Computed values

Formula, Space group, System, Theory, Remark, Result
tetragonal YCsSe₄, P4/nbm, -, r²SCAN+rVV10, -, formation energy per atom -1.4 eV/atom
rhombohedral VAlO₃, R-3, -, PBEsol+DMFT at 600 K, -, "percentage of magnetic-ion-derived states at the poorer edge of the DMFT gap E_g, reported as 0 if E_g is zero or set by a wide band 88 %"
tetragonal AlScSi₂, I-4m2, -, r²SCAN, -, mean atomic volume 16 A^3/atom
monoclinic Ga₃Pd₂Sr₄, C2/m, -, r²SCAN, -, bulk modulus B_0 37 GPa
hexagonal Bi₄SnIn₆, P-6m2, -, r²SCAN+rVV10, -, total DOS at the Fermi energy calculated with SOC 0.46 per eV per atom
Zr3S2Se4, P-3m1, -1% biaxial strain in the (0001) plane, rVV10, without LO-TO splitting, highest phonon wavenumber at q = 0 (without LO–TO splitting) 314 cm⁻¹
monoclinic Sn₂Y₃Si₂, C2/m, -, r²SCAN, -, formation energy per atom -0.7 eV/atom
(10-10) trigonal ReRb₃O₅ surface, P-3, -, r²SCAN, perhaps lowered by a distortion, surface energy 0.2 J m⁻²
trigonal Ti₂TaSi₂C₅, P3m1, -, HSE06, -, mean density of states in a window of roughly ±0.2 eV centred on E_F 0.285 states/eV per atom
monoclinic AmAlRa₂O₅, P2₁, -, r²SCAN, -, n-type DOS effective mass 10 m_e; conduction-band effective DOS at 300 K 8e+20 per cm³; energy separation to the next conduction band of the same spin 0.00 eV; absolute energy difference between the majority- and minority-spin conduction band edges 0.82 eV; hole DOS effective mass 21 m_e; effective density of states for holes at T = 300 K 2.4e+21 per cm³
orthorhombic AuPt₆Mg₅, Immm, -, r²SCAN, -, ratio of absorption cross-section to particle volume for a small sphere suspended in water at wavelengths of 400 to 700 nm 20 μm²/μm³; ratio of absorption cross-section to particle volume for a small sphere suspended in water at wavelengths of 700 to 1350 nm 5.6 μm²/μm³
tetragonal CdPb₂SnS₄, P4/mmm, -, LAK, doubtful: it includes the strain energy of another functional's geometry, formation energy per atom -0.6 eV/atom
triclinic CsOF₈P, P-1, -, HSE06, -, calculated band gap 6.0 eV
tetragonal ordered TaIr₆Al₀.₅Ga₀.₅, I4/mmm, -, PBEsol, -, crystallographic density D_x 20.04 g cm⁻³; average nearest-neighbor distance ⟨d_NN⟩ 2.716 Å; lattice parameter a 5.474 Å; unit cell dimension c 15.29 Å; average Ir-site bond length (12 nearest neighbors) 2.726 Å
hexagonal Nb₃NiS₆, P6₃22, -, r²SCAN, -, bare conduction-electron plasma energy E_p 1.77 eV; energy of the lowest-lying plasmon 21.83 eV; absorptance averaged over the solar spectrum in the opaque limit 65 %; visible light transmission (VLT) through a 10 nm film 42 %; average imaginary part of the interband relative permittivity (800–2500 nm) 10
tetragonal Ag₂CaO₄, I4₁/a, hole-type charge carriers, r²SCAN with spin–orbit coupling, "The undoped crystal's own electrons and holes change the coefficient by 10 μV/K or more up to 10¹⁸ per cm³ at 900 K, and the second set's often at heavier doping and lower temperature too. Those values hang on the gap, and on giving electrons and holes the same relaxation time. r2SCAN usually makes a gap too narrow. HSE06 gives these bands a gap of 2.48 eV", thermopower at 600 K for a doping level of 1e+18 cm⁻³ 840 μV/K; thermopower at 600 K for a doping level of 1e+19 cm⁻³ 641 μV/K; thermopower at 600 K for a doping level of 1e+20 cm⁻³ 443 μV/K; thermopower at 600 K for a doping level of 1e+21 cm⁻³ 245 μV/K